DFT results

- Y3AuGa3 [C2/m]: r²SCAN energy above the ground-state hull 14 meV atom⁻¹, cohesive energy per atom 4.29 eV atom⁻¹, DOS at E_F 0.39 per eV per atom, unrenormalised electronic heat capacity coefficient 6.44 mJ/(mol K²), density 7.10 g/cm³, formation energy with SOC -0.830 eV atom⁻¹
- trigonal LaAcPd2P2 [P-3m1]: r²SCAN energy above the ground-state hull 1 meV atom⁻¹, cohesive energy per atom 5.15 eV atom⁻¹, DOS at E_F 0.14 per eV per atom, unrenormalised electronic heat capacity coefficient 1.92 mJ/(mol K²), density 8.08 g/cm³, formation energy with SOC -1.411 eV atom⁻¹
- tetragonal Y2NiGa12 [P4/nbm]: r²SCAN energy above the ground-state hull 0.0 meV atom⁻¹, cohesive energy per atom 3.53 eV atom⁻¹, DOS at E_F 0.23 per eV per atom, unrenormalised electronic heat capacity coefficient 8.2 mJ/(mol K²), density 6.63 g/cm³
- hexagonal BaZn3 [P63/mmc]: r²SCAN energy above the ground-state hull 59 meV atom⁻¹, cohesive energy per atom 1.80 eV atom⁻¹, DOS at E_F 0.46 per eV per atom, unrenormalised electronic heat capacity coefficient 4.36 mJ/(mol K²), density 5.39 g/cm³